Simulation summary

At the HSE level, a (100) slab of monoclinic Ba3Bi2(PO4)4 (space group C2/c) (top layer Ba, then O, from the bulk band edges) shows a surface electron affinity of 1.2 eV.

At the r2SCAN+U level, a (001) slab of monoclinic Gd2V2O7 (space group C2) (top layer V, then O, from the bulk band edges) shows a surface electron affinity of 3.5 eV.